{"compound": "CoTi2S4", "space_group": "#12", "method": "hybrid DFT (HSE06)", "hole mass in the heaviest direction [m_e]": 1.7, "hole density of states mass [m_e]": 0.92, "effective density of valence states at 300 K [per cm³]": 2.2e+19}
{"compound": "CuHg2GaTe4", "space_group": "#121", "method": "HSE06 + SOC", "hole mass in the heaviest direction [m_e]": 0.43, "hole density of states mass [m_e]": 0.22, "effective density of valence states at 300 K [per cm³]": 2.6e+18}